When Ca3GaP3 [Cmce, No. 64] (300 K) is calculated with DFT (r2SCAN), the size of cubic forces relative to harmonic forces in per cent for classical thermal motion is 19, the 4ph percentage of the scattering rate of heat-carrying modes is 7 and the coherence contribution to lattice thermal conductivity in percent is 13.